r2SCAN+rVV10 predicts that the 121Sb Mössbauer effect in Ra4SbBr4 (C2/m) has a Sb IS vs. InSb of 1.01 mm/s, a Sb Mössbauer quadrupole coupling constant e²qQ of 1.62 mm/s, a V_zz(Sb) of 3.68 ×10²¹ V/m² and an antimony electric field gradient (EFG) asymmetry parameter of 0.98.

a learned potential gives a-Ge22S78 a density of 2.265 g/cm3, a number of atoms per unit volume of 33.281 atoms/nm³ and a mean number of nearest neighbours per atom of 2.445.

HSE06 hybrid DFT gives a nearest-neighbor Ta(Sn)–Zn(Sn) pair in rutile SnO2 (remark: the host may rearrange around Zn_Sn(+2)) a binding energy E_b for p-type limit, E_F = E_v (positive means attraction) of -0.01 eV.

r2SCAN+rVV10 with HSE06 band edges gives a film of PbF2(111) on hexagonal MoS2(0001) a VBO (PbF2 − MoS2) of -1.57 eV.